Simulation summary

Task: estimate the r2SCAN result for Ag16Cu8OsO4(PO4)7 (space group P1).
Answer: energy of formation -1.15 eV per atom

Q: What does r2SCAN give for Ba2CaPd4Ge3 (barium calcium palladium germanide) (space group P-4m2)?
A: The permittivity at 633 nm (ε1) is -4.6 and the permittivity at 633 nm (ε2) is 9.2.